Computed values

Within DFT (PBEsol), VTa2NbS8 (space group Pmmm, No. 47) is found to have a volume of the conventional unit cell (12 atoms) of 230.0 Å³.
Within MACE-MPA-0 (machine-learned potential), Ga2PSb (space group C2/m) is found to have a volume of the conventional unit cell of 162.7 Å³, a number of formula units Z of 2 and a volume per atom of 20.34 Å³.
Within DFT (PBEsol), WMoN (space group I4_1md, No. 109) is found to have a volume of the conventional unit cell (12 atoms) of 142.3 Å³.
CaNi2P2 (space group I4/mmm, No. 139) was studied in PET-OMAD-S (machine-learned potential), where its volume of the conventional unit cell (10 atoms) equals 138.3 Å³.
Si2GeSb4 (space group P2_1/m, No. 11) was studied in MACE-MPA-0 (machine-learned potential), where its volume of the conventional unit cell equals 453.8 Å³ and its number of formula units Z equals 2.
Within DFT (r2SCAN), CaAu2In (space group Fm-3m, No. 225) is found to have a volume of the conventional unit cell (16 atoms) of 340.6 Å³.
Pt2InF8 (space group C2/m, No. 12) was studied in PET-OMat-S (machine-learned potential), where its volume of the conventional unit cell equals 359.1 Å³, its number of atoms in the cell equals 22 and its volume per atom equals 16.32 Å³.
Within PET-OMat-S (machine-learned potential), MnNiZn2Te4 (space group Pmm2) is found to have a volume of the conventional unit cell of 225.4 Å³, a number of formula units Z of 1 and a volume per atom of 28.18 Å³.
Hf2NbTe6 (space group C2/m) was studied in HSE06+D3(BJ), where its volume of the conventional unit cell (18 atoms) equals 489.3 Å³.
Within DFT (r2SCAN), Mn2RuAl (space group F-43m, No. 216) is found to have a volume of the conventional unit cell (Z = 4) of 221.9 Å³.
Within LAK, lithium phosphide (space group R-3m, No. 166) is found to have a volume of the conventional unit cell (hexagonal axes, 36 atoms) of 497.5 Å³.
Within MACE-MPA-0 (machine-learned potential), Sn5HgSe6 (space group C2/m, No. 12) is found to have a volume of the conventional unit cell of 647.6 Å³ and a number of formula units Z of 2.
Within WC, TaAl5 (space group P6_322, No. 182) is found to have a volume of the conventional unit cell of 192.8 Å³, a number of atoms in the cell of 12 and a volume per atom of 16.07 Å³.
Cd2Zn3O5 (space group Imm2, No. 44) was studied in DFT (PBE), where its volume of the conventional unit cell equals 279.8 Å³ and its number of atoms in the cell equals 20.
SrMgAuSi2 (space group I-4m2, No. 119) was studied in HISS+SOC, where its volume of the conventional unit cell equals 202.3 Å³, its number of atoms in the cell equals 10 and its volume per atom equals 20.23 Å³.
SnPtO4 (space group P2/m) was studied in DFT (PBEsol), where its volume of the conventional unit cell equals 68.83 Å³ and its number of atoms in the cell equals 6.
pyrochlore ytterbium titanate was studied in B3LYP, where its volume of the conventional unit cell equals 1025 Å³, its number of atoms in the cell equals 88 and its volume per atom equals 11.65 Å³.
SrZn2 (space group I4/mmm, No. 139) was studied in DFT (r2SCAN), where its volume of the conventional unit cell equals 295.6 Å³ and its number of atoms in the cell equals 12.
InGaS2 (space group I4/mcm, No. 140) was studied in Hartree-Fock, where its volume of the conventional unit cell (16 atoms) equals 446.6 Å³.
Within DFT (r2SCAN), La4O5 (space group R-3m, No. 166) is found to have a volume of the conventional unit cell (hexagonal axes) of 515.4 Å³ and a number of atoms in the cell of 27.
Within optB88-vdW, potassium sulfate (space group Pnma, No. 62) is found to have a volume of the conventional unit cell of 427.8 Å³, a number of atoms in the cell of 28 and a volume per atom of 15.28 Å³.
Within DFT (PBEsol), AuCrO2 (space group R-3m) (remark: not the ground state) is found to have a volume of the conventional unit cell (hexagonal axes, 12 atoms) of 141.1 Å³.
Within MACE-MPA-0 (machine-learned potential), Sn7Si2C3 (space group P3m1, No. 156) is found to have a volume of the conventional unit cell of 261.7 Å³ and a number of atoms in the cell of 12.
Within DFT (PBEsol), SnHg4S5 (space group P3m1, No. 156) is found to have a volume of the conventional unit cell of 532.5 Å³ and a number of formula units Z of 2.
Within DFT (LDA), ZrSnS4 (space group C2/c, No. 15) is found to have a volume of the conventional unit cell of 518.7 Å³ and a number of formula units Z of 4.
Within DFT (r2SCAN), Ta3ZrW2C3 (space group P3m1, No. 156) is found to have a volume of the conventional unit cell (Z = 1) of 124.1 Å³.
Nb3Au (space group Pm-3n) was studied in DFT (PBEsol), where its volume of the conventional unit cell equals 140.0 Å³, its number of atoms in the cell equals 8 and its volume per atom equals 17.50 Å³.
SiSb2Se4 (space group R-3m, No. 166) was studied in r2SCAN+rVV10, where its volume of the conventional unit cell (hexagonal axes) equals 527.6 Å³, its number of formula units Z equals 3 and its volume per atom equals 25.12 Å³.
Within DFT (r2SCAN), WMo2 (space group P-3m1) is found to have a volume of the conventional unit cell (3 atoms) of 47.19 Å³.
Within LAK, ScHf5 (space group P-62m) is found to have a volume of the conventional unit cell of 141.4 Å³, a number of atoms in the cell of 6 and a volume per atom of 23.56 Å³.
Within DFT (PBEsol), Hg2SeS (space group P-4m2) is found to have a volume of the conventional unit cell (4 atoms) of 108.9 Å³.
WOsAl2Si2 (space group P4/mmm, No. 123) was studied in DFT (r2SCAN), where its volume of the conventional unit cell equals 81.90 Å³ and its number of formula units Z equals 1.